First-principles data

Calculations on a neutral Ni vacancy in Ni3(O2)4 (R-3) (Ni-rich) with r2SCAN+U yield a defect formation enthalpy ΔH_f of 2.76 eV.